First-principles data

We ran r²SCAN+rVV10 on C18H36N8O8S2 in P-1, No. 2 and found that its energy above hull (E_hull) is 99 meV/atom, its E_coh is 4.45 eV/atom and its mass density is 1.51 g/cc.

When Ga3InSe4 in P63mc, No. 186 is calculated with a photodiode's simulation (drift-diffusion, with HSE06's gap and AMSET on r²SCAN's bands), the PD bandwidth is 31.58 GHz, the efficiency-bandwidth product is 22.12 GHz and the saturation current density J_sat is 5611.8 A/cm².

When SmPd5Zn2 in I4/mmm is calculated with r²SCAN, the electrical resistivity of a square nanowire 8 nm wide at 300 K (r2SCAN) is 29.8 μΩ cm.

We ran r²SCAN on SnCa in Cmcm, No. 63 and found that its spectral width of the hyperbolic regime is 0.02 eV and its average interband dielectric loss factor ε″ over the 800–2500 nm band is 5.1.

We ran r²SCAN on DyP5 in P21/m, No. 11 and found that its first moment of the normalized dysprosium partial phonon density of states is 105 cm⁻¹ and its first moment of the normalized phosphorus partial phonon density of states is 304 cm⁻¹.

We ran r²SCAN on BeHgS2(110) in Pna21, No. 33 (Hg termination above S, from the bulk band edges) and found that its VBM depth below vacuum is 6.25 eV.

We ran r²SCAN on Pt3SnSb5 in P2/m and found that its density of states at the Fermi level is 0.22 per eV per atom.

We ran r²SCAN on NiCo2Nb in R-3m, No. 166 and found that its saturation magnetic polarisation J_s is 0.23 T and its spin polarization at the Fermi level is -59 %.

We ran HSE on CeCs2S3 in Cmcm, No. 63 and found that its theoretical band-gap energy is 2.29 eV.

When FeMn3B16 in P2/m, No. 10 is calculated with r²SCAN, the net spin moment is 0.03 μB/atom.

When MnBaSbF in P4/nmm, No. 129 is calculated with r²SCAN+rVV10, the net spin moment is 0.00 μB/atom.

We ran r²SCAN on CuNi4La2Sb3 in P-4m2, No. 115 and found that its theoretical SOC-corrected band gap is 0.00 eV.